Simulation summary

1. Ni3PdSi4 (space group P21/m, #11): r2SCAN meta-GGA lattice vibrational entropy at 50 K 9.6 J/(mol K), lattice vibrational entropy at 100 K 46.4 J/(mol K), lattice vibrational entropy at 200 K 130.4 J/(mol K), lattice vibrational entropy at 298 K 196.0 J/(mol K), lattice vibrational entropy at 600 K 326.4 J/(mol K), lattice vibrational entropy at 1000 K 426.4 J/(mol K)